Simulation summary

LDA gives Pb2CdSeTe2 [I4/mmm] a volume of the conventional unit cell (12 atoms) of 349.3 Å³ and a volume per atom of 29.11 Å³.

PBE+D3(BJ) predicts that Sn3Se4Te2 [P-3m1] has a volume of the conventional unit cell (9 atoms) of 242.9 Å³.